DFT results

Formula  Symmetry  Method  Cell volume V (8 atoms) [Å³]
AlSb  F-43m  r2SCAN+D3(BJ)  233.0